| Compound | Symmetry | System | Functional | Net magnetic moment [μB/atom] |
|---|---|---|---|---|
| monoclinic Li2V(CO3)2 | P2_1/c, monoclinic | - | r2SCAN+U | 0.0 |
| RhCo5Ni4 | P3m1 | -0.75% biaxial strain in the (0001) plane | r2SCAN | 1.3 |
| orthorhombic FeHf5Te3 | Pnma, orthorhombic | - | r2SCAN | 0.1 |
| monoclinic Ni2RhGe | P2_1, monoclinic | - | r2SCAN | 0.0 |
| monoclinic Fe3CoB4 | Pm, monoclinic | - | r2SCAN | 0.0 |
| CdGa4ON4 | P3m1 | - | r2SCAN | 0.0 |
| B2 HfRh | - | - | r2SCAN+rVV10 | 0.0 |
| rhombohedral Mn5SSe3Te | R3m, rhombohedral | constrained to the Zn5SSe3Te lattice | LDA | 2.4 |
| tetragonal Hf2CoCuSn2 | P-42c, tetragonal | - | r2SCAN | 0.0 |
| monoclinic MnSbS2Br | C2/m, monoclinic | - | r2SCAN+rVV10 | 0.0 |
| AgPuBr4 | C2/m | - | r2SCAN+rVV10 | 0.0 |
| monoclinic Co5Pd2Ni5 | C2/m, monoclinic | -1% (010) biaxial strain | r2SCAN | 1.1 |
| orthorhombic CaSiSbP | I2_12_12_1, orthorhombic | - | r2SCAN | 0.0 |
| rhombohedral CaMn3O6 | R3, rhombohedral | - | r2SCAN | 0.1 |
| orthorhombic Bi3TiO7 | C222_1, orthorhombic | - | r2SCAN | 0.0 |
| cubic CaSn3 | Pm-3m, cubic | - | r2SCAN | 0.0 |